Simulation summary

We ran DD-RSH-CAM on the F vacancy in Ag2TiF6 in P42/mnm (site 4f at 0.25 0.25 0) and found that its (+/0) defect level above the top of the valence band is 5.35 eV, its (0/-) defect level above the top of the valence band is 5.60 eV and its (0/-) defect level below the bottom of the conduction band is 1.93 eV.